First-principles data

Crystal  Space group  Functional  Result
NbPt4  Imma  DFT (r2SCAN)  resistivity times mean free path along worst axis 24.2 ×10⁻¹⁶ Ω m²
La7Bi2SbN2  I4/mmm  r²SCAN+rVV10  resistivity times mean free path along worst axis 101 ×10⁻¹⁶ Ω m²
intermetallic La4Mg3Co  P4/mmm  DFT (r2SCAN)  resistivity times mean free path along worst axis 45.7 ×10⁻¹⁶ Ω m²; spin polarisation of current 26 %
potassium europium molybdenum oxide KEu2MoO6  C2/m  DFT (r2SCAN)  resistivity times mean free path along worst axis 207 ×10⁻¹⁶ Ω m²; spin polarisation of current 100 %